compound, space group, functional, result
orthorhombic Cr₃C₂(001)/hexagonal Ti₂GaC(0001), -, r²SCAN+rVV10, interfacial work of separation 4.90 J m⁻²; shortest nearest-neighbour distance across the interface 2.23 Å; Φ(Cr₃C₂) − Φ(Ti₂GaC) 0.16 eV
TlSbF4, C2, r²SCAN, lowest optical-branch frequency at the BZ center (negative for an imaginary mode) 43.43 cm-1; ε_∞ (isotropic average) 2.827; mean long-wavelength refractive index 1.681